Calculated properties

Compound  Symmetry  Functional  net spin moment [Bohr magnetons per atom]
Tl2AlHf(AsO4)3  P213  r²SCAN  0.0
TiTa2VCr5  Imm2  r²SCAN  0.0
alpha-mercuric iodide  P4₂/nmc  r2SCAN+rVV10  0.0
PuAlSiH  P6̄m2  r²SCAN  0.0